Computed values

r²SCAN+rVV10 predicts that SnHPO3 (space group Cc, no. 9) has a layer electron affinity of 1.91 eV, a layer thickness between outermost nuclei of 4.62 Å, a layer spacing in the crystal of 6.06 Å and a shortest contact between layers of 2.74 Å.